DFT results

## InPd14Nb (space group P4/mmm, #123)
r2SCAN results
⟨q_Bader⟩(Nb): 1.58 e
⟨q_Bader⟩(Pd): -0.18 e
⟨q_Bader⟩(In): 0.90 e

## Cr3Pd7 (space group C2/m)
r2SCAN results
G: 61.4 GPa
Young's modulus: 163 GPa
Poisson ratio (ν): 0.33
volumetric mass density: 10.1 g/cm^3
incompressibility K: 162 GPa
Ranganathan–Ostoja-Starzewski anisotropy index: 0.88

## Co5Sc3B2 (space group P4/mbm, #127)
r2SCAN results
⟨q_Bader⟩(Sc): 1.51 e
⟨q_Bader⟩(Co): -0.68 e
⟨q_Bader⟩(B): -0.56 e

## Al2AsP (space group P-4m2, #115), As_{i}
HSE06 results
remark: further charges may be stable
(+1/+3) CTL above the VBM: 0.21 eV
(+1/+3) CTL below the CBM: 1.71 eV

## Pm-3m SrHg(100) on Pbca ZnSb(100)
r2SCAN+rVV10 results
closest atomic contact across the interface: 3.07 Å
interface dipole barrier: -1.44 eV

## Bi2Mg4O9 (space group P-3c1), interstitial Bi
r2SCAN with HSE06 band edges results
remark: further charges may be stable
number of unpaired electrons per defect of charge +4: 1
number of unpaired electrons per defect of charge +3: 0.00
number of unpaired electrons per defect of charge +2: 1
number of unpaired electrons per defect of charge +1: 0.00

## Zn(IO3)2 (zinc iodate) (space group P21, #4)
r2SCAN results
centre wavenumber of the strongest Raman band: 768 cm^-1
area percentage of the strongest Raman peak: 28
differential Raman cross section per unit volume of the strongest line: 870 ×10⁻⁹ per cm per sr
Raman scattering efficiency integrated over the whole spectrum: 3100 ×10⁻⁹ per cm per sr
mean ε∞: 3.88

## CdO (space group Pm-3n)
r2SCAN results
distance to the convex hull: 167 meV per atom
E_coh per atom: 3.05 eV atom⁻¹
volumetric mass density: 5.33 g/cm^3
observed: CdO (Fm-3m): cohesive energy = 147.5 kcal/mol; CdO (rock-salt, Fm-3m): density = 8.15 g/cm³

## HfMg3Sc4 (space group P4/mmm, #123)
r2SCAN results
Sc 3d PDOS per atom integrated over occupied states: 2.0
scandium 3d band centre (filled states only, Fermi level at zero): -1.01 eV
Hf 5d PDOS per atom integrated over occupied states: 3.2
hafnium 5d band centre (filled states only, Fermi level at zero): -1.16 eV

## Tb/In2AsP(001) stack
r2SCAN with HSE06 band edges results
remark: this method failed a lab check: a barrier's change between two contacts on one III–V crystal; this method failed a lab check: a barrier's change between two nitrides or other such compounds on Si or Ge; 4f levels left out
n-type Schottky barrier height: -0.558 eV
p-type Schottky barrier height: 1.31 eV

## Ni9Ge2Si (space group P4/mmm, #123)
HSE06 results
maximum absolute local magnetic moment on Ni (atomic-sphere integration): 0.63 μ_B

## Nb2CN (space group P-6m2, #187)
HSE06 results
electronic density of states near the Fermi level (within about 0.4 eV): 0.393 states/eV per atom

## InHgPSe (space group R3m, #160)
r2SCAN+rVV10 results
distance to the convex hull: 29 meV per atom
E_coh per atom: 2.72 eV atom⁻¹
volumetric mass density: 6.54 g/cm^3
formation energy E_f calculated with spin–orbit coupling (SOC): -0.321 eV atom⁻¹

## Cs3LiPu2Br9 (space group P-3m1)
r2SCAN+U results
plutonium site moment: 5.17 μ_B

## CoAgF5 (space group C2/c, #15)
r2SCAN+U results
pressure shift rate of the highest-frequency vibrational mode: 3.3 cm-1/GPa
−∂ln ν/∂ln V for the topmost phonon mode: 0.19
lowest mode Grüneisen constant from 50 cm-1 upwards: -1.8
B: 32 GPa

## MgSiAs2(110) [I-42d]/ZnSnP2(110) [I-42d] interface
r2SCAN+rVV10 results
remark: this method missed its lab check
hole barrier from MgSiAs2 into ZnSnP2: -0.30 eV
electron barrier from ZnSnP2 into MgSiAs2: -0.14 eV